At the MACE-MPA-0+D3(BJ) (machine-learned potential) level, In8PAs7 [I-42m] shows a unit cell volume of 906.5 Å³, a number of formula units Z of 2 and a volume per atom of 28.33 Å³.
At the DFT-PBEsol level, the barium cadmium germanide BaCd2Ge2 [Fmmm] shows a unit cell volume of 485.4 Å³ and a number of atoms in the cell of 20.
At the DFT-r2SCAN level, the sodium nickel nitride Na2Ni2N [P4/mmm] shows a unit cell volume (5 atoms) of 66.35 Å³ and a volume per atom of 13.27 Å³.
According to MACE-MPA-0 (machine-learned potential), the zirconium chromium nitride Zr4CrN5 [R-3m] has a unit cell volume (hexagonal axes) of 344.3 Å³, a number of formula units Z of 3 and a volume per atom of 11.48 Å³.